Holes in Ca11Al14O32 (space group C2) was studied in r²SCAN + spin-orbit coupling (remark: The holes are so heavy that they may hop rather than move in bands, which the calculation assumes), where its maximum power factor per unit relaxation time (PF/τ) at 300 K equals 0.19 ×10¹⁰ W/(m K² s), its maximum power factor per unit relaxation time (PF/τ) at 600 K equals 0.13 ×10¹⁰ W/(m K² s) and its maximum power factor per unit relaxation time (PF/τ) at 900 K equals 0.21 ×10¹⁰ W/(m K² s).